Computed values

- LiNaS2 (P-3m1, No. 164): PBEsol unit cell volume 304.1 Å³, number of formula units Z 4
- strontium orthoplumbate (I4/mmm, No. 139): r²SCAN unit cell volume 228.3 Å³, number of formula units Z 2, volume per atom 16.31 Å³
- Cs2NaAuF6 (I4/mmm): r2SCAN+rVV10 unit cell volume 353.8 Å³, number of formula units Z 2, volume per atom 17.69 Å³
- CeRbS4Ti (P21/m, No. 11): r2SCAN+rVV10 cell volume (Z = 2) 385.4 Å³
- SrSi6N8 (Imm2): r2SCAN+rVV10 volume of the unit cell 350.1 Å³, number of atoms in the cell 30
- Fe2Co2Ni (R3m): MACE-MPA-0 (machine-learned potential) volume of the conventional unit cell (hexagonal axes) 172.4 Å³, number of atoms in the cell 15
- As5Nb8P3 (P1, No. 1): PET-OMAD-S (machine-learned potential) cell volume V (16 atoms) 265.5 Å³
- GePd3Se5 (R3, No. 146): r2SCAN-L unit-cell volume (hexagonal axes) 555.4 Å³, number of formula units Z 3
- LaO3Sr2 (P-6m2, No. 187): r²SCAN volume of the conventional unit cell 104.1 Å³, number of atoms in the cell 6
- wurtzite boron monophosphide (P63mc, No. 186): SCAN volume of the conventional unit cell 46.40 Å³, number of atoms in the cell 4
- AgAlY (P63/mmc, No. 194): PBEsol cell volume V 125.7 Å³, number of atoms in the cell 6
- La2PtSb2 (P63/mmc, No. 194): r²SCAN unit cell volume (10 atoms) 293.7 Å³
- Co3PtRh2 (P1, No. 1): r²SCAN unit cell volume 76.98 Å³, number of atoms in the cell 6, volume per atom 12.83 Å³
- CY3 (Immm, No. 71): LDA cell volume V 190.7 Å³, number of formula units Z 2
- BN2Na3 (I4/mmm, No. 139): r²SCAN unit cell volume 168.5 Å³, number of formula units Z 2, volume per atom 14.04 Å³
- BaGe2P2 (P42mc): r²SCAN unit cell volume 500.8 Å³, number of atoms in the cell 20, volume per atom 25.04 Å³
- LaZn2 (Imma, No. 74): r²SCAN cell volume V 265.3 Å³, number of formula units Z 4
- CdCrSTe (P3m1, No. 156): PBEsol unit cell volume 83.71 Å³, number of formula units Z 1, volume per atom 20.93 Å³
- SSeTa (Pm, No. 6): r2SCAN+D3(BJ) cell volume (Z = 4) 247.5 Å³, volume per atom 20.62 Å³
- La3O2Pb (Fmmm, No. 69): PBEsol unit-cell volume 555.2 Å³, number of formula units Z 4
- BrISr (C2/m, No. 12): rVV10 unit-cell volume (12 atoms) 491.3 Å³, volume per atom 40.94 Å³
- CeMoO4Cl (Pc): vdW-DF-cx cell volume (Z = 4) 421.7 Å³, volume per atom 15.06 Å³
- HfZr3N2 (P-3m1): r²SCAN unit cell volume 193.6 Å³, number of formula units Z 2, volume per atom 16.13 Å³
- AlNV2 (P63/mmc, No. 194): PET-OMat-S (machine-learned potential) unit-cell volume (Z = 2) 94.44 Å³